Computed values

compound & symmetry & system & theory & remark & result \\
\hline
Zr-Rh-Pt compound Zr$_{7}$Rh$_{2}$Pt$_{2}$ & Imm2 & - & r²SCAN & - & principal EFG component V$_{zz}$ at the Rh site 13.0 ×10²¹ V/m²; rhodium electric field gradient (EFG) asymmetry parameter 0.60 \\
I$\bar{4}$2d AgGaTe$_{2}$ (103) deposited on I$\bar{4}$2d CuInTe$_{2}$ (103), fit 2 & - & - & r2SCAN+rVV10 with dielectric-dependent hybrid r2SCAN band edges & not checked against measurements & hole barrier from AgGaTe$_{2}$ into CuInTe$_{2}$ -0.28 eV; electron barrier from CuInTe$_{2}$ into AgGaTe$_{2}$ 0.09 eV \\
CuAlI$_{2}$Br$_{2}$ & C2 & - & r2SCAN+rVV10 & - & occupation n_3d per Cu atom 9.9; VBM-referenced center of mass of the occupied Cu 3d partial DOS -0.69 eV; occupation n_3p per Al atom 1.7; occupation n_5p per I atom 5.3; VBM-referenced center of mass of the occupied I 5p partial DOS -2.60 eV; occupation n_4p per Br atom 5.4 \\
Pt-Cu compound PtCu$_{3}$ & I4/mmm & (100) slab, 7.4 Å thick & GAM & - & mean density of states in a window of roughly ±0.2 eV centred on E$_{F}$ 0.314 states/eV per atom \\
spinel magnesium scandium sulfide & - & - & r²SCAN & - & principal EFG component V$_{zz}$ at the Mg site 0.00 ×10²¹ V/m²; principal EFG component V$_{zz}$ at the Sc site 0.03 ×10²¹ V/m²; scandium electric field gradient (EFG) asymmetry parameter 0.00; magnitude of the Sc quadrupole coupling constant 0.158 MHz; maximum scandium nuclear quadrupole resonance (NQR) frequency 0.034 MHz; principal EFG component V$_{zz}$ at the S site 1.68 ×10²¹ V/m² \\
C$_{14}$H$_{10}$N$_{2}$O$_{2}$ & P$\bar{1}$ & - & r2SCAN+rVV10 & - & occupation n_2p per N atom 3.5; VBM-referenced center of mass of the occupied N 2p partial DOS -3.03 eV \\
K-Au-Sn compound KAu$_{3}$Sn$_{3}$ & Pmmn & - & r²SCAN & - & DOS at the Fermi level 0.35 per eV per atom \\
RbTiO(NO3)3 & P21 & - & r2SCAN+rVV10 & - & magnetic moment per atom 0.00 Bohr magnetons per atom \\
olivine Lu$_{2}$ZnS$_{4}$ & - & - & r²SCAN & - & Zn–S nearest-neighbor distance 2.27 Å; Lu–S nearest-neighbor distance 2.65 Å \\
Hf3NbV8 & R3m & - & r²SCAN & - & Drude plasma frequency 2.51 eV; root-mean-square Fermi velocity 1.53 ×10⁵ m/s; ρ·λ 13.6 ×10⁻¹⁶ Ω m²; minimum plasma energy ħω_p 2.02 eV; ω$_{p}$,max 2.73 eV; ρλ product along the best axis 12.0 ×10⁻¹⁶ Ω m² \\
Cu2CaGeTe4 & Aem2 & - & GGA-PBEsol & - & theoretical band-gap energy 0.00 eV \\
Ag3PtF7 & Cm & - & r²SCAN & - & main Raman peak position 568 1/cm; percent area of the most intense Raman band 20; Raman scattering efficiency S of the strongest mode 1400 ×10⁻⁹ per cm per sr; differential Raman cross section per unit volume summed over all lines 6900 ×10⁻⁹ per cm per sr; average electronic contribution to the dielectric constant 3.66 \\
Pb$_{2}$TiGeO$_{6}$ & P4mm & - & r²SCAN & - & theoretical E$_{g}$^dir (with SOC) 2.27 eV \\
sodium scandium indium sulfide Na$_{4}$Sc$_{3}$InS$_{8}$ & R$\bar{3}$m & - & r²SCAN & - & energy above hull (E$_{hull}$) 14 meV per atom; E$_{coh}$ 4.43 eV/atom; mass per unit volume 3.05 g/cm³ \\
Fe$_{2}$O(SO$_{4}$)$_{2}$ & C2/m & - & r2SCAN+U & - & stiffness matrix element C$_{46}$ -5.2 GPa \\
Cu8Ga7IrO16 & P1 & - & r²SCAN & - & incompressibility 93 GPa \\
MgAlCrO$_{4}$ spinel & Imma & - & r2SCAN+U & without LO-TO splitting & maximum zone-center phonon frequency (no LO-TO splitting) 721 1/cm \\
NiCo2Te4 & Fd-3m & - & r²SCAN & - & rigidity modulus 43.8 GPa; Young's modulus (Y) 113 GPa; Poisson coefficient 0.29; mass per unit volume 7.78 g/cm³; modulus of hydrostatic compression 91.4 GPa; universal anisotropy index A^U 0.03 \\
PbReO$_{4}$Cl & Pmn2$_{1}$ & - & r²SCAN & - & maximum Pockels coefficient r$_{max}$ 10.9 pm/V; (n³r)_max 89.3 pm/V; max. EO figure of merit n³r/ε$_{r}$ (ε$_{r}$ parallel to the field) 4.06 pm/V \\
P-6m2 NbN(10-10) on I-42d CdSnP2(100) & - & - & r2SCAN+rVV10 & this method failed a lab check: work of separation & work of separation (WoS) 1.03 J/m^2 \\
TiNiCuZn & F-43m & - & r²SCAN & - & DOS at the Fermi level 0.78 per eV per atom \\
AgSbI & P-1 & - & r2SCAN+rVV10 & - & formation energy from the elements -0.12 eV/atom \\
HgIn$_{4}$As$_{4}$Se & R3m & dysprosium incorporated on the mercury sublattice (DyHg), in the growth environment that most promotes this defect & r2SCAN+rVV10 with HSE06 band edges & - & defect formation energy E^f for a mid-gap Fermi level 0.93 eV \\
scandium indium sulfide Sc$_{3}$InS$_{6}$ & R3 & - & r²SCAN & - & main Raman peak position 324 1/cm; percent area of the most intense Raman band 16; Raman scattering efficiency S of the strongest mode 600 ×10⁻⁹ per cm per sr; differential Raman cross section per unit volume summed over all lines 3900 ×10⁻⁹ per cm per sr; average electronic contribution to the dielectric constant 7.56 \\